Computed values

HoNiGe in Pnma, orthorhombic; r2SCAN; electrons per atom (filled shells, Ho 5d): 2.2; band centre from the Fermi level (filled shells, Ho 5d): -2.70 eV; electrons per atom (filled shells, Ni 3d): 8.8; band centre from the Fermi level (filled shells, Ni 3d): -1.86 eV; electrons per atom (filled shells, Ge 4s): 1.3; band centre from the Fermi level (filled shells, Ge 4s): -8.98 eV
C13H16ClN3O2S in P-1, triclinic; r2SCAN+rVV10; electrons per atom (filled shells, N 2p): 3.5; band centre from the valence band top (filled shells, N 2p): -5.66 eV; electrons per atom (filled shells, S 3p): 4.4; band centre from the valence band top (filled shells, S 3p): -1.39 eV; electrons per atom (filled shells, Cl 3p): 5.1; band centre from the valence band top (filled shells, Cl 3p): -3.62 eV
Sc6IrTe2 in P-62m, hexagonal; r2SCAN; electrons per atom (filled shells, Te 5p): 4.6; band centre from the Fermi level (filled shells, Te 5p): -4.66 eV
RbC8 in Fddd, orthorhombic; r2SCAN; electrons per atom (filled shells, Rb 4p): 6.0; band centre from the Fermi level (filled shells, Rb 4p): -13.62 eV; electrons per atom (filled shells, C 2p): 2.9; band centre from the Fermi level (filled shells, C 2p): -7.97 eV
Y2Mg3Ag2 in C2/m, monoclinic; r2SCAN; electrons per atom (filled shells, Y 4d): 2.3; band centre from the Fermi level (filled shells, Y 4d): -1.59 eV; electrons per atom (filled shells, Ag 4d): 9.8; band centre from the Fermi level (filled shells, Ag 4d): -5.51 eV
Ba4BiSbO8 in Cmmm, orthorhombic; r2SCAN; electrons per atom (filled shells, Ba 5p): 5.9; band centre from the valence band top (filled shells, Ba 5p): -12.39 eV; electrons per atom (filled shells, Bi 6s): 1.7; band centre from the valence band top (filled shells, Bi 6s): -8.33 eV; electrons per atom (filled shells, Bi 6p): 1.3; band centre from the valence band top (filled shells, Bi 6p): -4.66 eV
RbTl2CuBr5 in I4cm, tetragonal; r2SCAN+U+rVV10; electrons per atom (filled shells, Rb 4p): 6.0; band centre from the Fermi level (filled shells, Rb 4p): -9.68 eV; electrons per atom (filled shells, Tl 6s): 1.9; band centre from the Fermi level (filled shells, Tl 6s): -3.58 eV; electrons per atom (filled shells, Tl 6p): 0.9; electrons per atom (filled shells, Cu 3d): 9.6
Sr3GaIrO7 in Cm, monoclinic; r2SCAN; electrons per atom (filled shells, O 2p): 5.1; band centre from the Fermi level (filled shells, O 2p): -3.02 eV